r2SCAN run on intermetallic CaPt4Ga6 in No. 187 finished: states at Fermi level with spin-orbit coupling = 0.36 per eV per atom